Computed values

Within r2SCAN with HSE06 band edges, the Cu_Mg defect in MgCu2SiSe4 [Pmn2_1, orthorhombic] is found to have a no. of unpaired electrons for defect charge 0 of 1 and a no. of unpaired electrons for defect charge -1 of 0.00.

Within r2SCAN+rVV10, GaZn2Ba6 [Fmmm, orthorhombic] is found to have a magnitude of CQ(Ga) of 0.363 MHz and a max. NQR freq. (Ga) of 0.185 MHz.

CsBaHgF6 [Imma] was studied in DFT-r2SCAN, where its mean atoms-in-molecules (AIM) charge on Cs equals 0.94 e, its mean atoms-in-molecules (AIM) charge on Ba equals 1.73 e, its mean atoms-in-molecules (AIM) charge on Hg equals 1.59 e and its mean atoms-in-molecules (AIM) charge on F equals -0.71 e.

Within DFT-r2SCAN, IrNa2KN2 [Pnnm, orthorhombic] is found to have a conduction-band effective mass along b of 2.2 m₀, a me* along a of 2.9 m₀ and a conduction-band effective mass along c of 3.6 m₀.

Sr4Hf3O10 [Cmce] was studied in DFT-HSE06, where its calculated Eg equals 5.76 eV.

Au12Sr [I4/mmm, tetragonal] was studied in DFT-r2SCAN, where its mean atoms-in-molecules (AIM) charge on Sr equals 1.53 e and its mean atoms-in-molecules (AIM) charge on Au equals -0.13 e.

Bi on Pb's site in Pb2SmAl3O8 [Pn-3m] (in the growth that favours it most) was studied in r2SCAN with HSE06 band edges (remark: further charges may be stable; The perfect crystal gains by a distortion that a defect or a carrier set off in another calculation, so it is probably unstable at 0 K, and these numbers are for the undistorted form), where its E_f(q = +1, EF = E_VBM) equals -1.88 eV, its E_f(q = 0, EF = E_VBM) equals 1.31 eV and its E_f(q = -1, EF = E_VBM) equals 4.66 eV.

Within DFT-r2SCAN, LaAuAsF [P4/nmm] is found to have a Fermi-level DOS projected onto La 5d orbitals (per eV per La atom) of 0.003, a Fermi-level DOS projected onto La 4f orbitals (per eV per La atom) of 0.004, a Fermi-level DOS projected onto Au 5d orbitals (per eV per Au atom) of 0.004, a Fermi-level DOS projected onto As 4s orbitals (per eV per As atom) of 0.00, a Fermi-level DOS projected onto As 4p orbitals (per eV per As atom) of 0.015 and a Fermi-level DOS projected onto F 2p orbitals (per eV per F atom) of 0.00.